Calculated properties

monoclinic HfO$_2$, defect pair of niobium at the hafnium position and an interstitial fluorine atom (Nb$_{Hf}$–F$_{i}$) | PBE0 (remark: Nb_Hf–F_i can rearrange into a lower defect) | transition level above valence band (+1/0) 1.40 eV | transition level above valence band (0/-1) 4.33 eV | transition level above valence band (-1/-2) 5.05 eV
Pb2CeF8 (C2/m) | HSE | theoretical least direct gap 2.64 eV | theoretical band gap with spin-orbit coupling 2.53 eV | theoretical least direct gap with spin-orbit coupling 2.55 eV